Within r2SCAN, Ba2Au3AlSn4 (P-4m2) is found to have a minimum gold–tin bond distance d_min of 2.75 Å, a minimum aluminum–tin bond distance d_min of 2.82 Å and a minimum barium–tin bond distance d_min of 3.62 Å.